First-principles data

formula & space group & theory & result \\
\hline
tetragonal C3Ge5 & #121 & BEEF-vdW & cell volume V 237.0 Å³; number of atoms in the cell 16 \\
Sc5GaTe4 & I4/m & r²SCAN+rVV10 & cell volume V (Z = 2) 491.0 Å³ \\